Q: What does PBEsol give for L12 titanium trialuminide?
A: The unit cell volume (4 atoms) is 61.55 Å³.